Computed values

| formula | symmetry | theory | modulus of the arsenic nuclear quadrupole coupling e²Qq/h [MHz] | highest As NQR frequency [MHz] |
|---|---|---|---|---|
| Ca₂NiAsO₆ | P2₁/m | r2SCAN+U | 79.3 | 43.0 |